DFT results

crystal, symmetry, case, method, remark, result
MgRh₅ intermetallic, "R32, #155", under biaxial strain of +2.4% in the (0001) plane, r²SCAN, -, lattice parameter along the a axis 4.840 angstrom; unit-cell parameter c 12.81 angstrom; crystal density 10.33 g/cm³; average nearest-neighbour interatomic distance 2.644 angstrom; shortest center-to-vertex distance in the Mg coordination polyhedron 2.682 angstrom; maximum distance from Mg to its first-shell neighbors 2.795 angstrom
Sc₂ZnGa₅ intermetallic, "Pbam, #55", -, r²SCAN, -, V/N 16.6 Å3/atom
chalcopyrite ZnSnAs₂, -, -, HSEsol, -, bulk modulus 66 GPa
RbPb₂PuO₆ (rubidium lead plutonium oxide), "R3, #146", -, r²SCAN, -, ΔE_hull 123 meV per atom; crystal binding energy relative to isolated atoms 4.51 eV atom⁻¹; crystal density 7.59 g/cm³; formation energy with SOC -1.845 eV atom⁻¹
Sc8ZrN6, R-3, "neutral N vacancy, N-rich", r²SCAN, -, formation energy E_f 5.01 eV
LaAlGe (lanthanum aluminum germanide), "P-6m2, #187", -, r²SCAN, -, V_zz at the La nucleus 5.22 ×10²¹ V/m²; EFG asymmetry (La) 0.00; magnitude of C_Q(La) 26.0 MHz; highest La NQR frequency 5.57 MHz; V_zz at the Al nucleus -0.89 ×10²¹ V/m²; EFG asymmetry (Al) 0.00
Ba5Ca, Cmmm, -, r²SCAN, -, ΔE_f 0.00 eV atom⁻¹
Tb₃WO₆(BO₃), "P6₃, #173", -, HSE, 4f levels left out, calculated band gap 4.88 eV